Computed values

Q: What does HSE03 give for RuCuGaAl (space group F-43m)?
A: The calculated E_g is 0.00 eV.

Q: What does PBEsol give for Cs2ZnSn (space group Cmcm)?
A: The conduction-band effective mass is 0.58 m₀.

Task: estimate the r²SCAN result for Pb2MnAlS5 (space group Cmc21).
Answer: energy above the ground-state hull 35 meV/atom, cohesive energy 3.91 eV/atom, ρ 5.36 g cm⁻³ and E_form (SOC) -0.829 eV/atom

Task: estimate the HSE06 result for the (0 0 1) facet of scheelite-type EuVO4 (11.3 Å film).
Answer: calculated E_g 2.80 eV

Task: estimate the r2SCAN+SOC result for ordered AgGa0.5Al0.5Se2 (space group I-4).
Answer: S_a (undoped, 900 K) -570 uV/K and S_c (undoped, 900 K) -586 uV/K

Task: estimate the r2SCAN+rVV10 result for K3CeBi2Se6 (space group C2/m).
Answer: Ce-site μ_spin magnitude (incl. SOC) 1.01 Bohr magnetons and total m_s (with SOC) 0.99 μB per formula unit

Q: What does r2SCAN with HSE06 band edges give for Ag_Ba in Ba4AgAuO6 (space group Cmcm) (site 8e at 0.35 0 0)?
A: The E_ZPL (hole capture, initial charge -3) is 2.07 eV, the lattice relaxation energy for hole capture by the -3 charge state is 0.78 eV, the average phonon energy ⟨ħω⟩ for hole trapping at a defect of charge -3 is 25 meV, the Huang–Rhys factor S (lower bound, hole capture, q = -3) is 31.3 and the E_em (radiative h⁺ capture, initial charge -3) is 1.28 eV.

Q: What does r²SCAN give for Mg5CuGa2 (space group P63/mmc)?
A: The elastic stiffness C11 is 103 GPa, the elastic stiffness C12 is 49.5 GPa, the elastic stiffness C13 is 13.9 GPa, the elastic stiffness C33 is 139 GPa and the elastic stiffness C44 is 29.4 GPa.

Q: What does HSE06 give for KCu3F6 (space group P1)?
A: The maximum absolute site-projected moment within Cu spheres is 0.66 Bohr magnetons.

Q: What does HSE06 give for ScAsO3 (space group C2/c)?
A: The calculated E_g (direct) is 5.04 eV and the calculated E_gap with SO coupling is 5.04 eV.

Task: estimate the r2SCAN+rVV10 result for TmTl(110)/Nb3Ge(110).
Answer: W_sep 2.88 J/m^2, shortest film–substrate distance 2.86 Å and work function difference (film minus the substrate) 0.19 eV

Task: estimate the r²SCAN result for Ti (space group P6/mmm) (at 300 K).
Answer: median heat-carrier speed in the most thermally conductive direction 3.1 km s⁻¹ and median phonon scattering time for heat-carrying modes in the direction of best heat conduction 9.6 ps